monoclinic Sc₂Al₃Si₂ in #12 | DFT (r2SCAN) | ωp: 4.42 eV | r.m.s. Fermi speed: 6.66 ×10⁵ m/s | product of electrical resistivity ρ and carrier mean free path λ: 17.6 ×10⁻¹⁶ Ω m² | min. plasma freq.: 4.09 eV | highest plasma frequency ωp in any direction: 4.73 eV | product of bulk resistivity and mean free path (ρ0λ) along the optimal axis: 16.2 ×10⁻¹⁶ Ω m²
HfIrAl in P-62m | DFT (r2SCAN) | ωp: 3.72 eV | r.m.s. Fermi speed: 4.61 ×10⁵ m/s | product of electrical resistivity ρ and carrier mean free path λ: 18.3 ×10⁻¹⁶ Ω m² | min. plasma freq.: 2.57 eV | highest plasma frequency ωp in any direction: 5.31 eV | product of bulk resistivity and mean free path (ρ0λ) along the optimal axis: 9.82 ×10⁻¹⁶ Ω m²
La2Pt2Ga in C2/c | DFT (r2SCAN) | ωp: 2.63 eV | r.m.s. Fermi speed: 3.20 ×10⁵ m/s | product of electrical resistivity ρ and carrier mean free path λ: 23.9 ×10⁻¹⁶ Ω m² | min. plasma freq.: 2.49 eV | highest plasma frequency ωp in any direction: 2.87 eV | product of bulk resistivity and mean free path (ρ0λ) along the optimal axis: 21.7 ×10⁻¹⁶ Ω m²
orthorhombic SrFe₂PN in #63 | DFT (r2SCAN) | ωp: 0.82 eV | r.m.s. Fermi speed: 1.84 ×10⁵ m/s | product of electrical resistivity ρ and carrier mean free path λ: 159 ×10⁻¹⁶ Ω m² | min. plasma freq.: 0.52 eV | highest plasma frequency ωp in any direction: 1.08 eV | product of bulk resistivity and mean free path (ρ0λ) along the optimal axis: 114 ×10⁻¹⁶ Ω m²
tetragonal Hf₂RuZn in #123 | DFT (r2SCAN) | ωp: 3.17 eV | r.m.s. Fermi speed: 5.03 ×10⁵ m/s | product of electrical resistivity ρ and carrier mean free path λ: 26.8 ×10⁻¹⁶ Ω m² | min. plasma freq.: 2.94 eV | highest plasma frequency ωp in any direction: 3.57 eV | product of bulk resistivity and mean free path (ρ0λ) along the optimal axis: 24.2 ×10⁻¹⁶ Ω m²
Hf3ZrSi2 in Fmm2 | DFT (r2SCAN) | ωp: 3.48 eV | r.m.s. Fermi speed: 4.59 ×10⁵ m/s | product of electrical resistivity ρ and carrier mean free path λ: 20.4 ×10⁻¹⁶ Ω m² | min. plasma freq.: 2.74 eV | highest plasma frequency ωp in any direction: 4.60 eV | product of bulk resistivity and mean free path (ρ0λ) along the optimal axis: 12.1 ×10⁻¹⁶ Ω m²
orthorhombic Pd₇Te₄ in #18 | DFT (r2SCAN) | ωp: 2.20 eV | r.m.s. Fermi speed: 2.83 ×10⁵ m/s | product of electrical resistivity ρ and carrier mean free path λ: 30.8 ×10⁻¹⁶ Ω m² | min. plasma freq.: 2.08 eV | highest plasma frequency ωp in any direction: 2.28 eV | product of bulk resistivity and mean free path (ρ0λ) along the optimal axis: 29.2 ×10⁻¹⁶ Ω m²
tetragonal Ti₄NiIr in #123 | DFT (r2SCAN) | ωp: 3.93 eV | r.m.s. Fermi speed: 3.92 ×10⁵ m/s | product of electrical resistivity ρ and carrier mean free path λ: 12.8 ×10⁻¹⁶ Ω m² | min. plasma freq.: 2.72 eV | highest plasma frequency ωp in any direction: 4.41 eV | product of bulk resistivity and mean free path (ρ0λ) along the optimal axis: 10.3 ×10⁻¹⁶ Ω m²
monoclinic Tl₂Cu₂MnTe₄ in #12 | r²SCAN+rVV10 | ωp: 2.84 eV | r.m.s. Fermi speed: 4.24 ×10⁵ m/s | product of electrical resistivity ρ and carrier mean free path λ: 28.6 ×10⁻¹⁶ Ω m² | min. plasma freq.: 1.98 eV | highest plasma frequency ωp in any direction: 3.64 eV | product of bulk resistivity and mean free path (ρ0λ) along the optimal axis: 18.6 ×10⁻¹⁶ Ω m²
monoclinic Ti₄Nb₂C₃Sb₃ in #15 | DFT (r2SCAN) | ωp: 3.45 eV | r.m.s. Fermi speed: 3.62 ×10⁵ m/s | product of electrical resistivity ρ and carrier mean free path λ: 16.3 ×10⁻¹⁶ Ω m² | min. plasma freq.: 3.01 eV | highest plasma frequency ωp in any direction: 3.71 eV | product of bulk resistivity and mean free path (ρ0λ) along the optimal axis: 14.2 ×10⁻¹⁶ Ω m²
hexagonal Y₃Mg₃Ag₂Zn in #189 | DFT (r2SCAN) | ωp: 3.50 eV | r.m.s. Fermi speed: 4.03 ×10⁵ m/s | product of electrical resistivity ρ and carrier mean free path λ: 18.0 ×10⁻¹⁶ Ω m² | min. plasma freq.: 2.72 eV | highest plasma frequency ωp in any direction: 4.68 eV | product of bulk resistivity and mean free path (ρ0λ) along the optimal axis: 9.93 ×10⁻¹⁶ Ω m²
tetragonal LaRuGeSi₂ in #107 | DFT (r2SCAN) | ωp: 4.06 eV | r.m.s. Fermi speed: 5.49 ×10⁵ m/s | product of electrical resistivity ρ and carrier mean free path λ: 17.8 ×10⁻¹⁶ Ω m² | min. plasma freq.: 3.63 eV | highest plasma frequency ωp in any direction: 4.81 eV | product of bulk resistivity and mean free path (ρ0λ) along the optimal axis: 12.8 ×10⁻¹⁶ Ω m²
orthorhombic RbPb₂F₇ in #65 | DFT (r2SCAN) | ωp: 2.44 eV | r.m.s. Fermi speed: 4.21 ×10⁵ m/s | product of electrical resistivity ρ and carrier mean free path λ: 36.8 ×10⁻¹⁶ Ω m² | min. plasma freq.: 1.56 eV | highest plasma frequency ωp in any direction: 3.35 eV | product of bulk resistivity and mean free path (ρ0λ) along the optimal axis: 21.2 ×10⁻¹⁶ Ω m²
orthorhombic CaAu₅Al₂ in #71 | DFT (r2SCAN) | ωp: 5.78 eV | r.m.s. Fermi speed: 9.03 ×10⁵ m/s | product of electrical resistivity ρ and carrier mean free path λ: 13.6 ×10⁻¹⁶ Ω m² | min. plasma freq.: 5.39 eV | highest plasma frequency ωp in any direction: 6.26 eV | product of bulk resistivity and mean free path (ρ0λ) along the optimal axis: 11.5 ×10⁻¹⁶ Ω m²
monoclinic Sc₃PTe₂ in #15 | DFT (r2SCAN) | ωp: 3.17 eV | r.m.s. Fermi speed: 3.77 ×10⁵ m/s | product of electrical resistivity ρ and carrier mean free path λ: 19.9 ×10⁻¹⁶ Ω m² | min. plasma freq.: 2.28 eV | highest plasma frequency ωp in any direction: 3.89 eV | product of bulk resistivity and mean free path (ρ0λ) along the optimal axis: 14.3 ×10⁻¹⁶ Ω m²
orthorhombic Mg₂HfPd₃ in #65 | DFT (r2SCAN) | ωp: 5.29 eV | r.m.s. Fermi speed: 6.65 ×10⁵ m/s | product of electrical resistivity ρ and carrier mean free path λ: 12.7 ×10⁻¹⁶ Ω m² | min. plasma freq.: 3.65 eV | highest plasma frequency ωp in any direction: 6.38 eV | product of bulk resistivity and mean free path (ρ0λ) along the optimal axis: 9.10 ×10⁻¹⁶ Ω m²